Crystal, Space group, System, Theory, Result
barium tin telluride (BaSn2Te3), C2/c, -, DFT-HSE06, calculated smallest direct gap 1.646 eV
gold oxide (AuO), P4_2/mmc, -, BEEF-vdW, V/N 16.0 Å^3/atom
mercury beryllium sulfide (HgBeS2), Pmn2_1, -, DFT-r2SCAN, V/N 19.3 Å^3/atom
intermetallic Zr3Co2RhGa3, P-62m, -, DFT-r2SCAN, C_abs/V of a small sphere in water (400–700 nm) 10 μm²/μm³; C_abs/V of a small sphere in water (700–1350 nm) 3.7 μm²/μm³
intermetallic Y2AgZn3Al4, P-4m2, -, DFT-r2SCAN, interband imaginary permittivity ε″ at 3 eV 16; interband imaginary permittivity ε″ at 5 eV 7.0
silver copper fluoride (AgCuF3), Pnma, "(100) slab, film thickness 8.3 Å", HISS, largest on-site spin moment 0.866 Bohr magnetons
lithium lead fluoride (Li2PbF6), P-31m, -, the RPA on formation and cohesion (on r2SCAN's orbitals), cohesive energy in the random-phase approximation 3.66 eV atom⁻¹; RPA energy of formation ΔE_f -2.53 eV atom⁻¹
Zr5MnRu4, P4/mmm, -, DFT-r2SCAN, manganese electric field gradient (V_zz) 0.31 ×10²¹ V/m²; electric field gradient asymmetry η at the manganese nucleus 0.00; magnitude of the Mn quadrupole coupling constant 2.49 MHz; highest ν_NQR(Mn) 0.748 MHz
weberite Na2NiFeF7, -, -, r2SCAN+U, N_V (300 K) 3.5e+20 cm^-3; separation of the two highest valence bands in the VBM spin channel 0.56 eV; separation of the valence-band edges of the two spin channels 0.17 eV
lanthanum iridium silicide (LaIrSi3), I4mm, -, DFT-r2SCAN, unscreened Drude plasma frequency ħω_p 4.07 eV; lowest plasmon frequency 16.12 eV; LSPR quality factor −ε′/ε″ (λ = 633 nm) 0.07; solar absorptance α_s (opaque) 45 %; T_lum (film thickness 10 nm) 25 %; hyperbolic window width 0.00 eV
sodium calcium copper bromide (Na2CaCuBr5), Cmc2_1, -, r2SCAN+rVV10, V/N 26.6 Å^3/atom
bismuth manganese sulfide (Bi2MnS4), C2/m, for T = 300 K, DFT-r2SCAN, "median phonon group velocity (heat-carrying modes, κ_max direction) 1.4 km s⁻¹; median heat-carrier lifetime in the most thermally conductive direction 5.5 ps"
cobalt palladium zirconium oxide (CoPdZrO6), Pc, -, r2SCAN+U, V/N 10.1 Å^3/atom
Pnma MoO3(100) on Fm-3m Cs2TeBr6(100), -, -, r2SCAN+rVV10, interfacial work of separation 0.20 J/m^2; d_min (film–substrate) 3.33 Å; interface dipole (ID) 1.59 eV
yttrium nickel phosphide (YNi4P2), R-3m, -, DFT-r2SCAN, hyperbolic window width 0.00 eV; average imaginary part of the interband relative permittivity (800–2500 nm) 30
gallium vanadium oxide (GaV2O5), P-1, -, DFT-r2SCAN, total magnetic moment per atom 0.00 μB/atom